When tetragonal Hf2Sc2O5Se2 (space group I4/mmm, tetragonal) is calculated with r²SCAN, the unit cell volume (22 atoms) is 352.8 Å³.

When KNaTe (space group Pnma) is calculated with r2SCAN+rVV10, the cell volume is 398.3 Å³ and the number of atoms in the cell is 12.